Formula & Space group & Method & Result \\
\hline
BaCaIn2AsP & C2/m & HSE & cell volume V 688.8 Å³; number of formula units Z 4 \\
K6Pt2Au(HSO3)(SO3)3Cl4 & P1 & r²SCAN & cell volume V 567.6 Å³; number of atoms in the cell 30 \\
CaN7 & Fmmm & r²SCAN & cell volume V (Z = 8) 1350 Å³ \\
Al$_2$ZrSr$_2$BaO$_9$ & P$\bar{3}$m1 & HSE & cell volume V 183.5 Å³; number of atoms in the cell 15 \\
nickel iron vanadium oxide NiFeVO$_4$ & Imma & r2SCAN+U & cell volume V 291.8 Å³; number of formula units Z 4 \\
intermetallic Ti$_6$CrGa$_5$ & Immm & GGA-PBEsol & cell volume V 356.6 Å³; number of formula units Z 2 \\
VFe2Al & P4/mmm & WC & cell volume V 45.78 Å³; number of formula units Z 1 \\
lanthanum nickel titanium oxide La$_2$NiTiO$_6$ & Fm$\bar{3}$m & GGA-PBEsol & cell volume V (40 atoms) 464.3 Å³ \\
Cu$_3$MnI$_6$O$_{18}$ & P$\bar{1}$ & r²SCAN & cell volume V (Z = 1) 407.4 Å³ \\
NaMgAsO4 & I-4 & HSE & cell volume V (Z = 2) 215.0 Å³ \\
Y3Sc2AlN6 & P3m1 & GGA-PBEsol & cell volume V 146.9 Å³; number of formula units Z 1 \\
inverse perovskite PbBa$_3$O & Pm$\bar{3}$m & GGA-PBEsol & cell volume V (Z = 1) 159.9 Å³ \\
intermetallic BaSrNiCu$_2$ & Cmcm & r²SCAN & cell volume V 506.2 Å³; number of formula units Z 4; volume per atom 25.31 Å³ \\
STO (SrTiO$_3$) & R3m & PBE+SOC & cell volume V (hexagonal axes, Z = 3) 184.3 Å³ \\
intermetallic Ta$_2$MnAu$_9$ & P4/mmm & GGA-PBEsol & cell volume V 204.6 Å³; number of atoms in the cell 12 \\
CsKAgGaCl6 & P42/mmc & GGA-PBEsol & cell volume V 518.0 Å³; number of formula units Z 2 \\
yttrium scandium aluminum nitride YSc$_2$AlN$_4$ & P2/m & GGA-PBE & cell volume V 93.87 Å³; number of formula units Z 1 \\
BaAgCu2 & R-3m & MS-PBEl & cell volume V (hexagonal axes) 283.2 Å³; number of formula units Z 3; volume per atom 23.60 Å³ \\
body-centered cubic lithium metal & - & PBE+D3 & cell volume V (2 atoms) 38.21 Å³; volume per atom 19.10 Å³ \\
zincblende SiGe & - & PET-MAD-S 1.6 (machine-learned potential) & cell volume V 171.3 Å³; number of formula units Z 4 \\
In$_3$Cu$_3$SiSe$_8$ & P$\bar{4}$ & r2SCAN+rVV10 & cell volume V 364.5 Å³; number of atoms in the cell 15; volume per atom 24.30 Å³ \\
magnesium cadmium oxide MgCd$_3$O$_4$ & Cmmm & r²SCAN & cell volume V 195.1 Å³; number of atoms in the cell 16; volume per atom 12.20 Å³ \\
intermetallic La$_2$CdSn$_2$ & P4/m & GGA-PBEsol & cell volume V 287.1 Å³; number of atoms in the cell 10; volume per atom 28.71 Å³ \\
hexagonal AlPdY & P$\bar{6}$2m & r²SCAN & cell volume V 178.8 Å³; number of formula units Z 3; volume per atom 19.87 Å³ \\
CaBiWO$_8$As & I$\bar{4}$ & HSE & cell volume V 305.3 Å³; number of formula units Z 2; volume per atom 12.72 Å³ \\
Mo$_8$PtCo$_7$Sr$_{16}$O$_{48}$ & P$\bar{1}$ & r2SCAN+U & cell volume V 1001 Å³; number of formula units Z 1 \\
Hf$_2$SiGe & Pmn2$_1$ & HSE & cell volume V (8 atoms) 140.6 Å³ \\
Mg2Cr2S5 & C2/m & r2SCAN+rVV10 & cell volume V 2614 Å³; number of formula units Z 16; volume per atom 18.15 Å³ \\
B27-titanium monoboride & - & r²SCAN & cell volume V 85.20 Å³; number of atoms in the cell 8 \\
intermetallic PtCuGaAl & F$\bar{4}$3m & r²SCAN & cell volume V 221.5 Å³; number of atoms in the cell 16 \\
cubic SbRb$_3$ & Fm$\bar{3}$m & PBE+D3(BJ) & cell volume V 678.8 Å³; number of atoms in the cell 16 \\
ZrNi2Ge3 & I4/mmm & r²SCAN & cell volume V 366.6 Å³; number of atoms in the cell 24; volume per atom 15.28 Å³ \\